Within r2SCAN, KAg2F6 [P4/m] is found to have a largest local moment of 0.28 Bohr magnetons and a saturation magnetic polarisation Js of 0.00 T. Within HSE06, Bi12Ta3ReO28 [P1] (remark: the magnetic order is undecided) is found to have a largest local moment of 0.79 Bohr magnetons and a saturation magnetic polarisation Js of 0.04 T. Within r²SCANh, La7Cu16NiO32 [P1] (remark: the magnetic order is undecided) is found to have a largest local moment of 1.65 Bohr magnetons, a saturation magnetic polarisation Js of 0.09 T and a min(E_non-FM) − EFM of -9 meV per magnetic atom. LiMg2AlV4O8 [C222] was studied in r²SCAN+U, where its largest local moment equals 2.18 Bohr magnetons, its saturation magnetic polarisation Js equals 0.00 T and its min(E_non-FM) − EFM equals -252.2 meV per magnetic atom. Ca2FeCuAs2 [P-6m2] was studied in r2SCAN, where its largest local moment equals 2.62 Bohr magnetons, its saturation magnetic polarisation Js equals 0.00 T, its absolute value of the spin polarization at EF equals 0.00 % and its min(E_non-FM) − EFM equals -128 meV per magnetic atom. Within r²SCAN+U, Fe6In7AlO21 [P63/m] is found to have a largest local moment of 3.89 Bohr magnetons, a saturation magnetic polarisation Js of 0.00 T and a min(E_non-FM) − EFM of -167 meV per magnetic atom. Within r2SCAN, ErUC2 [R-3m] (remark: 4f moments left out) is found to have a largest local moment of 0.88 Bohr magnetons, a saturation magnetic polarisation Js of 0.00 T, an absolute value of the spin polarization at EF of 0.00 % and a min(E_non-FM) − EFM of -6 meV per magnetic atom. Within r2SCAN, Sc2Co12P7 [P-6] is found to have a largest local moment of 1.19 Bohr magnetons, a saturation magnetic polarisation Js of 0.30 T, an absolute value of the spin polarization at EF of 23 % and a min(E_non-FM) − EFM of 18 meV per magnetic atom.